Simulation summary

crystal & space group & functional & absorption of a small sphere in water (400 to 700 nm) [μm²/μm³] & absorption of a small sphere in water (700 to 1350 nm) [μm²/μm³] \\
\hline
PdSe2 & C2/m & r²SCAN & 18 & 5.8 \\
hexagonal La$_{2}$MgAl$_{3}$ & P6$_{3}$/mmc & r²SCAN & 12 & 4.0 \\